Computed values

[PBEsol] SrMg2Ni (Cmcm): heat of formation = -0.09 eV/atom
[r2SCAN] Sn2OIF (Ama2): heat of formation = -1.39 eV/atom
[r²SCAN+rVV10] C11H7BF9N3 (P21): heat of formation = -0.82 eV/atom
[BEEF-vdW] La4Al3PtGe4 (C2): heat of formation = -0.78 eV/atom
[r2SCAN] wadeite-type Tl2TiSi3O9: heat of formation = -2.68 eV/atom
[r2SCAN] Ca4RhCu3 (Pmm2): heat of formation = -0.19 eV/atom
[r2SCAN] ScGa4N5 (Pmn21): heat of formation = -0.93 eV/atom
[MACE-MPA-0 (machine-learned potential)] BeInAlSe2S2 (C2): heat of formation = -0.79 eV/atom
[r²SCAN+rVV10] DyYGeCl2 (P3m1): heat of formation = -1.96 eV/atom
[r²SCAN+rVV10] Pd2Te3 (R-3m): heat of formation = -0.34 eV/atom
[AM05] La3Ga2 (I4/mmm): heat of formation = -0.42 eV/atom
[vdW-DF-cx] CuPtAl2 (Cmmm): heat of formation = -0.60 eV/atom